Compound; Symmetry; Case; Theory; Remark; Result
Hg₀.₃₁₂₅Mg₀.₆₈₇₅Se₀.₁₂₅Te₀.₈₇₅/CdSTe (Te content 81.25%), pseudomorphic on Zn₀.₂₅Mg₀.₇₅Te(001); -; -; HSE06+SOC; -; "barrier height for electrons going from Hg₀.₃₁₂₅Mg₀.₆₈₇₅Se₀.₁₂₅Te₀.₈₇₅ to CdS₀.₁₈₇₅Te₀.₈₁₂₅ -0.209 eV; barrier height for holes going from Hg₀.₃₁₂₅Mg₀.₆₈₇₅Se₀.₁₂₅Te₀.₈₇₅ to CdS₀.₁₈₇₅Te₀.₈₁₂₅ -0.175 eV; computed Eg(Hg₀.₃₁₂₅Mg₀.₆₈₇₅Se₀.₁₂₅Te₀.₈₇₅) 1.561 eV; computed Eg(CdS₀.₁₈₇₅Te₀.₈₁₂₅) 1.176 eV"
VWMo6; P4/mmm; -; DFT-r2SCAN; -; "n(V 3d) per atom summed over filled states 3.8; vanadium 3d band centre (filled states only, Fermi level at zero) -1.91 eV; n(W 5d) per atom summed over filled states 4.8; tungsten 5d band centre (filled states only, Fermi level at zero) -2.97 eV; n(Mo 4d) per atom summed over filled states 5.2; molybdenum 4d band centre (filled states only, Fermi level at zero) -2.81 eV"
vanadium copper antimonide (V₂CuSb₃); P4̄m2; -; DFT-r2SCAN; -; bulk modulus B 109 GPa
MgHg₂Se₂Te; Imm2; -; DFT (LDA); doubtful: it includes the strain energy of another functional's geometry; enthalpy of formation -0.44 eV atom⁻¹
Sr-Ni-Ga compound SrNi₂Ga₂; -; (001)-oriented film, thickness ≈ 9 Å, indices referred to the ordered cell, Rh substituted for the outermost Ni; DFT-PBEsol; doubtful; density of states N(E) averaged over approximately EF ± 0.2 eV 0.632 states/eV per atom
SrAu₂SiTe₄; I222; -; r²SCAN+rVV10; -; "n(Au 5d) per atom summed over filled states 9.7; VBM-referenced center of mass of the occupied Au 5d partial DOS -3.90 eV; n(Si 3p) per atom summed over filled states 2.5; n(Te 5s) per atom summed over filled states 1.8; VBM-referenced center of mass of the occupied Te 5s partial DOS -11.69 eV; n(Te 5p) per atom summed over filled states 4.5"
Cu₁.₉₁₇Ag₁.₀₈₃AsS₄; Pmn2₁; configurationally random alloy; DFT-r2SCAN; -; enthalpy of formation -0.22 eV atom⁻¹
Ta-Mo-Ni compound TaMoNi₆; Pmm2; -; DFT-r2SCAN; -; N(EF) 0.66 per eV per atom
VZn2Ga; P4/mmm; -; DFT-r2SCAN; -; bulk modulus B 111 GPa
zirconium copper silicide (Zr₂CuSi); P2₁/c; -; DFT-r2SCAN; -; enthalpy of formation -0.59 eV atom⁻¹
rubidium potassium silver antimonide (Rb₃K₂AgSb₂); R3̄m; -; PET-OMAD-S (machine-learned potential); -; enthalpy of formation -0.38 eV atom⁻¹
ZnVAlO₄; I4₁/amd; configurationally random alloy; DFT-HSE06; -; computed energy band gap 2.90 eV
KEu(SO₄)₂; P1̄; -; DFT-r2SCAN; -; "effective hole mass along a direction 6 degrees from the crystallographic b axis 6.5 m₀; m*h (8° off [101̄]) 34 m₀"
Ag2PtF6; R-3; -; r²SCAN+rVV10 and r²SCAN; -; "Frohlich constant for electrons 7.23; Frohlich coupling strength for holes 8.88; mean polar LO phonon energy 26 meV"
CS₂; Cmce; (011) facet; r²SCAN+rVV10; -; E_surf 0.11 J/m2
C₁₄H₂₄N₂NiO₁₅P₄; C2/c; biaxial ε∥ = +2%, (001) plane; r²SCAN+rVV10; -; "unit-cell parameter a 18.98 Å; lattice parameter b 17.74 Å; c lattice constant 7.100 Å; ρ 1.911 g/cm³; avg. NN distance rNN 1.170 Å; shortest bond length from N to its first coordination sphere 1.333 Å"
Am2O3; P-3m1; -; DFT-HSE06; -; computed minimum vertical gap between the valence and conduction bands 2.55 eV
lithium barium titanium fluoride (LiBaTiF₆); C2/c; -; r²SCAN+U; -; average volume per atom 15.1 Å³/atom
calcium indium titanium oxide (CaIn₂TiO₆); R3; spin polarization neglected; DFT-r2SCAN; -; computed energy band gap 1.89 eV
SrSiN₂; I4̄2d; -; DFT-r2SCAN; -; enthalpy of formation -1.33 eV atom⁻¹
Cs₄MnGe₃Br₁₂; Im3̄m; -; r²SCAN+U+rVV10; -; "germanium electric field gradient (EFG) asymmetry parameter 0.00; absolute value of eQV_zz/h at the germanium nucleus 14.4 MHz; highest NQR transition frequency for Ge 2.39 MHz"
lithium titanium nitride (LiTi₄N₄); I4/m; -; DFT-r2SCAN; -; enthalpy of formation -1.67 eV atom⁻¹
La-In compound La₂In₃; P4/mbm; -; DFT-r2SCAN; -; "n(In 5p) per atom summed over filled states 2.1; indium 5p band centre (filled states only, Fermi level at zero) -1.90 eV"
rubidium potassium europium chloride (Rb₂KEuCl₆); R3̄m; -; DFT-HSE06; -; computed minimum vertical gap between the valence and conduction bands 2.72 eV